First-principles data

Compound, Space group, Functional, Result
Ca2ZrIr3, No. 194, DFT (r2SCAN), ΔSC 2.7 meV; relative spread of the superconducting gap 95 %; London magnetic penetration depth 90 nm; superconducting coherence length 9.0 nm; electronic specific heat coefficient γ including electron-phonon enhancement 37 mJ/(K² mol of formula units); sum of the spin-up and spin-down DOS at the Fermi energy 0.88 per eV per atom
BiPtSe, No. 198, PBEsol + SOC, ΔSC 0.14 meV; relative spread of the superconducting gap 48 %; London magnetic penetration depth 73 nm; superconducting coherence length 420 nm; electronic specific heat coefficient γ including electron-phonon enhancement 5.4 mJ/(K² mol of formula units); sum of the spin-up and spin-down DOS at the Fermi energy 0.50 per eV per atom
LaPdTl, No. 189, PBEsol + SOC, ΔSC 0.16 meV; relative spread of the superconducting gap 19 %; London magnetic penetration depth 86 nm; superconducting coherence length 250 nm; electronic specific heat coefficient γ including electron-phonon enhancement 8.7 mJ/(K² mol of formula units); sum of the spin-up and spin-down DOS at the Fermi energy 0.79 per eV per atom
CaIrGe3, No. 107, PBEsol + SOC, ΔSC 0.10 meV; London magnetic penetration depth 60 nm; superconducting coherence length 830 nm; electronic specific heat coefficient γ including electron-phonon enhancement 5.8 mJ/(K² mol of formula units); sum of the spin-up and spin-down DOS at the Fermi energy 0.33 per eV per atom; ħω_p 4.0 eV